1. Zr3Fe2CoO (space group Fd-3m): r2SCAN meta-GGA volume of the conventional unit cell 1658 Å³, number of formula units Z 16, volume per atom 14.80 Å³
2. Mn5Ge (space group Cmmm): r2SCAN meta-GGA cell volume V 167.2 Å³, number of formula units Z 2
3. Cu2HgSiTe3Se (space group Cm): r²SCAN+rVV10 unit cell volume (Z = 2) 418.6 Å³
4. Mg2Hg2ZnTe5 (space group R3m): r2SCAN meta-GGA unit cell volume (hexagonal axes, 30 atoms) 804.7 Å³
5. L10 NiFe (space group P4/mmm): DFT (PBE) unit cell volume 22.57 Å³, number of formula units Z 1
6. PdGeTe4 (space group P2/m): optPBE-vdW cell volume 168.4 Å³, number of formula units Z 1
7. Rb2Sn2Te3 (space group P21/c): r²SCAN+rVV10 unit cell volume (Z = 4) 1104 Å³
8. CoSi3P3 (space group P21): DFT (PBE) cell volume (Z = 4) 433.7 Å³